RbAuTe (Pmma, no. 51), CB electrons by r2SCAN + SOC (remark: The undoped crystal's own electrons and holes change the coefficient by 10 μV/K or more up to 10¹⁸ per cm³ at 900 K, and the second set's often at heavier doping and lower temperature too. Those values hang on the gap, and on giving electrons and holes the same relaxation time. r2SCAN usually makes a gap too narrow. HSE06 gives these bands a gap of 1.40 eV) -> Seebeck coefficient (1e+18 cm⁻³ doping, 900 K) -537 μV/K, Seebeck coefficient (1e+19 cm⁻³ doping, 900 K) -352 μV/K, Seebeck coefficient (1e+20 cm⁻³ doping, 900 K) -166 μV/K